r2SCAN+U run on LiCo2O4 in No. 15 finished: unit-cell volume (28 atoms) = 253.1 Å³, volume per atom = 9.040 Å³
vdW-DF-C09 run on wurtzite InSb in P63mc finished: unit cell volume = 141.3 Å³, number of atoms in the cell = 4
r²SCAN run on GeF4 in No. 217 finished: cell volume V (Z = 2) = 156.5 Å³, volume per atom = 15.65 Å³
r²SCAN run on CoNi5Si6 in No. 25 finished: unit cell volume (12 atoms) = 135.0 Å³
rev-vdW-DF2 run on AgCuBi2O2S2 in No. 115 finished: unit cell volume = 135.9 Å³, number of atoms in the cell = 8
PBEsol run on Cu6AlSn in P-6m2 finished: conventional cell volume (8 atoms) = 104.0 Å³, volume per atom = 13.01 Å³
r2SCAN+rVV10 run on TiMnTe4 in C2/m finished: volume of the conventional unit cell = 326.6 Å³, number of atoms in the cell = 12
SevenNet-l3i5 (machine-learned potential) run on AgCuHgI4 in No. 16 finished: unit-cell volume = 264.8 Å³, number of formula units Z = 1
r²SCAN run on Ti2PtB3 in No. 164 finished: unit cell volume (Z = 2) = 124.6 Å³
HSE06 run on Ga2Se2Te in No. 71 finished: unit cell volume = 250.6 Å³, number of atoms in the cell = 10
vdW-DF-cx run on GeTiO3 in Pm-3m finished: conventional cell volume (Z = 1) = 57.43 Å³
r²SCAN run on Sr2CuO4 in No. 139 finished: unit cell volume = 181.7 Å³, number of atoms in the cell = 14
r²SCAN run on GeSi3 in No. 122 finished: volume of the conventional unit cell = 331.5 Å³, number of formula units Z = 4, volume per atom = 20.72 Å³
r²SCAN run on NaAmIrH6 in No. 216 finished: cell volume = 397.4 Å³, number of atoms in the cell = 36, volume per atom = 11.04 Å³
PET-OMat-S (machine-learned potential) run on Hf2SnSiO8 in No. 119 finished: volume of the unit cell (24 atoms) = 291.8 Å³
r²SCAN run on Ba6Pt3Au in No. 11 finished: volume of the unit cell = 752.0 Å³, number of formula units Z = 2